Computed values

- AgNbO3 (C2/m): r2SCAN total spin moment per formula unit 0.00 μB
- yaroshevskite (Cu9V4O18Cl2): r2SCAN magnetic moment per formula unit 3.00 μB
- orthorhombic LiNiTaO4 (Imma): r2SCAN+U net moment m per formula unit 0.00 μ_B
- cubic TiS2 (Fd-3m): r2SCAN net magnetic moment 0.00 μB/formula unit
- tetragonal CaY2C6 (I4/mmm): PBEsol total magnetic moment 0.00 μB/formula unit
- triclinic AgHgF8 (P-1): PBE total spin moment 0.00 μB per formula unit
- hexagonal CsPd5TlTe2 (P-6m2): r2SCAN+rVV10 total magnetic moment per formula unit 0.00 μB
- cubic Cu2O (cuprous oxide) (Pn-3m): HSE06 net moment 0.00 μB/formula unit
- cubic ScMn2 (Fd-3m): PBEsol (remark: doubtful) total magnetic moment per formula unit 0.34 μB
- InTaS2 (P-6m2): r2SCAN net moment m per formula unit 0.00 μ_B
- cubic Fe3Si (triiron silicide) (Pm-3m): PBEsol total magnetic moment 6.03 μB per formula unit
- cubic GdAu2Mg (Fm-3m): HSE06 (remark: other calculations of this phase find no net moment) total magnetic moment 7.55 μB per formula unit